Simulation summary

Calculations on ZrTi2Nb [Pmma] with r²SCAN yield a ρλ product along the least favorable axis of 22.9 ×10⁻¹⁶ Ω m².